Within r2SCAN+rVV10, RbRhAs (space group P4/nmm) is found to have an electrons outside the atoms per formula unit of 0.02. Y5Rh2In (space group I4/mcm) was studied in r²SCAN, where its electrons outside the atoms per formula unit equals 0.04.